DFT results

- Sc6C3N2 in R-3m, no. 166: DFT (PBEsol) unit cell volume (hexagonal axes) 492.1 Å³, number of formula units Z 3, volume per atom 14.91 Å³
- Rb2KFeF6 in P21/c: DFT (PBEsol) unit cell volume (20 atoms) 346.8 Å³
- Cu2Al3 in R-3m: EAM (force field) unit cell volume (hexagonal axes, Z = 3) 201.7 Å³
- AlB2-type VB2 in P6/mmm, no. 191: SevenNet-l3i5 (machine-learned potential) unit cell volume 23.58 Å³, number of atoms in the cell 3
- MgBeSiC2 in P2/m, no. 10: HSEsol unit cell volume 92.90 Å³, number of atoms in the cell 10
- WMo2Si6 in I4/mmm, no. 139: DFT (r2SCAN) unit cell volume (Z = 2) 240.8 Å³
- ordered Cs0.5Rb0.5LiSe in P4mm, no. 99: PET-MAD-S 1.6 (machine-learned potential) unit cell volume 167.5 Å³, number of atoms in the cell 6
- Ba2Al3Si in P-6m2, no. 187: optPBE-vdW unit cell volume 178.6 Å³, number of formula units Z 1